Simulation summary

Mo2RhPt in Pmm2 / DFT (PBEsol) / longest distance from Mo to its first shell of neighbours: 2.785 Å